{"compound": "SrSn₃O₂F₁₀", "space_group": "C2/m, monoclinic", "method": "DFT (r2SCAN)", "shear modulus [GPa]": 29, "Young's modulus [GPa]": 74}
{"compound": "Al₇P₂Bi₃Sb₂", "space_group": "R3m, rhombohedral", "method": "DFT (PBEsol)", "formation energy [eV/atom]": -0.07}
{"compound": "amorphous Te₀.₅₉Si₀.₄₁", "method": "r2SCAN+rVV10", "remark": "a learned potential made the glass", "density [g/cm³]": 4.253, "Young's modulus [GPa]": 21.931, "mean coordination": 2.833, "mean bond length [Å]": 2.514, "formation energy [eV/atom]": 0.034}
{"compound": "AgTeO₂F", "space_group": "P2₁/m, monoclinic", "method": "r2SCAN+rVV10", "energy above hull [meV/atom]": 134, "cohesive energy [eV/atom]": 3.50, "density [g/cm³]": 6.09, "formation energy with spin-orbit coupling [eV/atom]": -1.039}
{"compound": "Mg₂MoB₆", "space_group": "P6/mmm, hexagonal", "method": "DFT (r2SCAN)", "states at the Fermi level per eV per atom of its element (Mo 4d)": 0.55, "states at the Fermi level per eV per atom of its element (B 2p)": 0.099}
{"compound": "chalcopyrite CuBS₂", "system": "p-type conduction", "method": "HSE06 + spin-orbit coupling", "Seebeck coefficient at 900 K (doping 1e+18 per cm³) [μV/K]": 760, "Seebeck coefficient at 900 K (doping 1e+19 per cm³) [μV/K]": 562, "Seebeck coefficient at 900 K (doping 1e+20 per cm³) [μV/K]": 369, "Seebeck coefficient at 900 K (doping 1e+21 per cm³) [μV/K]": 196}
{"compound": "Na₂Pd(SeO₄)₂", "space_group": "P1̄, triclinic", "method": "r2SCAN shifted to the HSE06 gap", "onset of direct absorption at 1 per μm [eV]": 4.03, "calculated onset above band gap [eV]": 0.25, "direct absorption at 589 nm [per μm]": 0.00, "efficiency of an ideal solar cell 0.5 μm thick by direct absorption [%]": 0.1}
{"compound": "Y₅Sb₄Te", "space_group": "I4/m, tetragonal", "method": "r2SCAN+rVV10", "mean interband ε2 from 800 to 2500 nm": 2.7}
{"compound": "Pb3SnBr6Cl2", "space_group": "C2/m", "method": "r2SCAN+rVV10", "field gradient Vzz (Sn) [×10²¹ V/m²]": 1.29, "field gradient's asymmetry (Sn)": 0.49, "field gradient Vzz (Cl) [×10²¹ V/m²]": -7.68, "field gradient's asymmetry (Cl)": 0.62, "quadrupole coupling size (Cl) [MHz]": 15.2, "highest NQR line (Cl) [MHz]": 8.05}
{"compound": "Li3CuO2", "space_group": "Ibam", "method": "DFT (r2SCAN)", "electron mass (along a) [m_e]": 0.82, "electron mass (along c) [m_e]": 1.1, "electron mass (along b) [m_e]": 1.2}
{"compound": "hexagonal MoP(101̄0) covered by tetragonal Nb₅Si₃(100)", "method": "r2SCAN+rVV10", "work of separation [J/m²]": 3.65, "shortest distance across [Å]": 2.37, "contact potential [eV]": -1.41}
{"compound": "ordered In₀.₂₅Al₀.₇₅Sb", "space_group": "P4̄3m, cubic", "method": "r2SCAN+rVV10", "shear modulus [GPa]": 29, "Young's modulus [GPa]": 74}
{"compound": "Ti₁₅WS₃₂", "space_group": "R3̄m, rhombohedral", "method": "r2SCANh", "volume [Å³/atom]": 19.5}
{"compound": "ScMgAu₂Zn₂", "space_group": "P3̄m1, trigonal", "method": "DFT (r2SCAN)", "states at the Fermi level per eV per atom of its element (Sc 3d)": 1.24, "states at the Fermi level per eV per atom of its element (Au 5d)": 0.064, "states at the Fermi level per eV per atom of its element (Zn 3d)": 0.007}
{"compound": "CaSi₃", "space_group": "I4/mmm, tetragonal", "method": "DFT (r2SCAN)", "electron phonon coupling lambda": 0.52, "three lowest branches share of lambda [%]": 9, "superconducting temperature [K]": 2.1, "superconducting temperature anisotropic [K]": 2.1, "superconducting temperature by McMillan's formula [K]": 2.3, "superconducting temperature by Allen and Dynes formula [K]": 2.3}
{"compound": "Sc₂Mn₃Co", "space_group": "C2/m, monoclinic", "system": "double counting: fixed, bands: pbesol, kelvin: 600", "method": "PBEsol+DMFT at 600 K with a fixed double counting", "magnetic ions' share of the states at the poorer edge of the gap by DMFT, taken as 0 if there is no gap or a wide band sets it [%]": 0.00}
{"compound": "Mg6NiO8", "space_group": "Fm-3m", "system": "(100) surface, ending in Mg2NiO4 over O, from the bulk band edges", "method": "hybrid DFT (HSE06)", "surface electron affinity [eV]": 3.78}
{"compound": "CsTi₂Cl₇", "space_group": "P2₁/m, monoclinic", "method": "r2SCAN+U+rVV10", "energy above hull [meV/atom]": 7, "density [g/cm³]": 2.99}
{"compound": "tetragonal BaHI(001) covered by hexagonal Nb₃S₄(112̄0)", "method": "r2SCAN+rVV10", "remark": "this method failed a lab check: work of separation", "work of separation [J/m²]": 0.231}
{"compound": "CoPt7", "space_group": "Fm-3m", "method": "DFT (r2SCAN)", "volume [Å³/atom]": 14.9}
{"compound": "Heusler MgNi₂Sb", "method": "DFT (r2SCAN)", "interband ε2 (0.5 eV)": 6.7, "interband ε2 (0.75 eV)": 1.8, "interband ε2 (1 eV)": 1.9, "interband ε2 (1.25 eV)": 3.0, "interband ε2 (1.5 eV)": 4.8, "interband ε2 (2 eV)": 29}
{"compound": "ordered Hf₀.₅Zr₀.₅O₂", "space_group": "Pc, monoclinic", "system": "substitutional Si impurity at the Hf site (SiHf), alloy in an ordered configuration", "method": "PBE0", "remark": "some electrons of Si_Hf(-2) may be the host's own", "transition level above valence band (-1/-2) [eV]": 5.36}
{"compound": "Ca₃Ni₆Cu₂Al", "space_group": "R3̄m, rhombohedral", "method": "DFT (r2SCAN)", "quadrupole coupling size (Cu) [MHz]": 28.8, "highest NQR line (Cu) [MHz]": 14.4, "field gradient Vzz (Al) [×10²¹ V/m²]": -2.49, "field gradient's asymmetry (Al)": 0.00, "quadrupole coupling size (Al) [MHz]": 8.82, "highest NQR line (Al) [MHz]": 2.65}
{"compound": "HfS3Sn", "space_group": "Pnma", "system": "Ho-for-Sn substitution", "method": "hybrid DFT (HSE06)", "remark": "4f levels left out", "transition level above valence band (+1/0) [eV]": 1.65, "transition level below conduction band (+1/0) [eV]": 0.02}
{"compound": "BaYGa₂", "space_group": "P4/mmm, tetragonal", "method": "DFT (r2SCAN)", "resistivity times mean free path along worst axis [×10⁻¹⁶ Ω m²]": 29.2}
{"compound": "zinc-blende GaN", "space_group": "F-43m", "measured": "band gap 3.23 eV (zincblende, 298 K)", "method": "DFT (r2SCAN)", "calculated band gap [eV]": 2.17}
{"compound": "W2Ir3Co3", "space_group": "P-6m2", "method": "DFT (PBEsol)", "volume [Å³/atom]": 13.0}
{"compound": "ordered Cd₀.₆Zn₀.₄Te₀.₂Se₀.₈", "space_group": "Imm2, orthorhombic", "system": "electron transport", "method": "HSE06 + spin-orbit coupling", "Seebeck coefficient at 600 K (doping 1e+18 per cm³) [μV/K]": -311, "Seebeck coefficient at 600 K (doping 1e+19 per cm³) [μV/K]": -136}
{"compound": "dimolybdenum nitride", "space_group": "P6₃/mmc, hexagonal", "method": "DFT (r2SCAN)", "density of states within about 0.2 eV of the Fermi level [states/eV per atom]": 0.760, "Drude plasma energy (mean over directions) [eV]": 5.335, "Drude plasma energy (in the basal plane) [eV]": 5.174, "Drude plasma energy (along c) [eV]": 5.644, "resistivity times mean free path, ρλ (mean over directions) [10⁻¹⁶ Ω m²]": 7.305, "resistivity times mean free path, ρλ (in the basal plane) [10⁻¹⁶ Ω m²]": 7.886}
{"compound": "β-lithium gallate", "system": "electron transport", "method": "r2SCAN + spin-orbit coupling", "Seebeck coefficient at 900 K (doping 1e+18 per cm³) [μV/K]": -525, "Seebeck coefficient at 900 K (doping 1e+19 per cm³) [μV/K]": -328, "Seebeck coefficient at 900 K (doping 1e+20 per cm³) [μV/K]": -149}
{"compound": "SrNiSi", "space_group": "P4/nmm, tetragonal", "system": "(001) plane strained biaxially by +1%, remaining dimensions unchanged", "method": "CHGNet 0.3.0 (machine-learned potential)", "remark": "doubtful: it relaxed to a cell whose proportions differ from the given one's by over 8%", "energy relative to the unstrained cell [meV/atom]": 1.373, "mean in-plane stress, positive in tension [GPa]": 0.822}
{"compound": "GdPt2Si", "space_group": "Pnma", "method": "DFT (r2SCAN)", "electrons per atom (filled shells, Gd 5d)": 2.2, "band centre from the Fermi level (filled shells, Gd 5d) [eV]": -3.35, "electrons per atom (filled shells, Gd 4f)": 7.1, "band centre from the Fermi level (filled shells, Gd 4f) [eV]": -5.21, "electrons per atom (filled shells, Pt 5d)": 9.0, "band centre from the Fermi level (filled shells, Pt 5d) [eV]": -3.89}